the thallium hafnium oxide Tl4Hf3O12 (P-1, No. 2) was studied in DFT-r2SCAN, where its cell volume (19 atoms) equals 251.0 Å³ and its volume per atom equals 13.21 Å³.

Within r2SCAN+D3(BJ), Nb3CN2 (P21) is found to have a cell volume (Z = 2) of 128.4 Å³.

HfSSe (P3m1, No. 156) was studied in optB88-vdW, where its cell volume equals 71.76 Å³ and its number of formula units Z equals 1.

intermetallic PtCoCu2Al6 (P3m1, No. 156) was studied in EAM (force field), where its cell volume (10 atoms) equals 158.3 Å³.

AlSrGeH (P3m1, No. 156) was studied in PET-MAD-S 1.6 (machine-learned potential), where its cell volume equals 77.61 Å³ and its number of atoms in the cell equals 4.

Al3In2As3P2 (Imm2, No. 44) was studied in DFT-PBEsol, where its cell volume (20 atoms) equals 475.8 Å³.

the hafnium zinc nitride Hf2ZnN (C2/m, No. 12) was studied in DFT-HSE06, where its cell volume equals 124.7 Å³ and its number of atoms in the cell equals 8.

the thallium tantalum sulfide TlTaS3 (Pnma, No. 62) was studied in MS2, where its cell volume (Z = 4) equals 466.8 Å³.

TiSnGe2Te2 (P4mm, No. 99) was studied in DFT-PBEsol, where its cell volume (Z = 1) equals 131.3 Å³.

Within DFT-PBEsol, the thallium manganese tin chloride Tl2MnSnCl6 (R-3, No. 148) (remark: not the ground state) is found to have a cell volume (hexagonal axes, Z = 3) of 824.2 Å³ and a volume per atom of 27.47 Å³.

the scandium tungsten nitride Sc2WN4 (I4/mmm, No. 139) was studied in DFT-r2SCAN, where its cell volume (Z = 4) equals 312.8 Å³.

Within DFT-r2SCAN, the praseodymium lutetium selenide PrLuSe3 (Cmcm, No. 63) is found to have a cell volume (20 atoms) of 528.8 Å³.